{"compound": "Zn3N2", "space_group": "R-3m", "method": "DFT-r2SCAN", "cell volume V (hexagonal axes, Z = 6) [Å³]": 356.4}
{"compound": "RbN2", "space_group": "I4/mmm", "method": "DFT-r2SCAN", "cell volume V (Z = 2) [Å³]": 128.4, "volume per atom [Å³]": 21.41}
{"compound": "LiZr4In", "space_group": "Cmmm, no. 65", "method": "DFT-HSE06", "cell volume V (12 atoms) [Å³]": 268.0}
{"compound": "CaGeSe2O8", "space_group": "R-3m, no. 166", "method": "DFT-PBEsol", "cell volume V (hexagonal axes, Z = 3) [Å³]": 490.2}
{"compound": "BaPbMo2O8", "space_group": "I-4, no. 82", "method": "MACE-MPA-0 (machine-learned potential)", "cell volume V (Z = 2) [Å³]": 398.8, "volume per atom [Å³]": 16.61}
{"compound": "MoWS4", "space_group": "P-6m2, no. 187", "method": "DFT (LDA)", "cell volume V [Å³]": 102.7, "number of formula units Z": 1}
{"compound": "MgZnTh2N4", "space_group": "Pmm2, no. 25", "method": "DFT-r2SCAN", "cell volume V (8 atoms) [Å³]": 125.8}
{"compound": "MoGaGe", "space_group": "P3212, no. 153", "method": "DFT-r2SCAN", "cell volume V (9 atoms) [Å³]": 135.2}
{"compound": "γ-InSe", "space_group": "R3m", "method": "DFT (LDA)", "cell volume V (hexagonal axes) [Å³]": 334.7, "number of atoms in the cell": 12}
{"compound": "YInHfTe5", "space_group": "P-1", "method": "r²SCAN+rVV10", "cell volume V [Å³]": 2202, "number of formula units Z": 8}
{"compound": "CoCu5Al", "space_group": "I4mm, no. 107", "method": "SevenNet-0 (machine-learned potential)", "cell volume V (14 atoms) [Å³]": 168.2}
{"compound": "SrSn5", "space_group": "Immm", "method": "DFT-r2SCAN", "cell volume V (Z = 2) [Å³]": 354.4}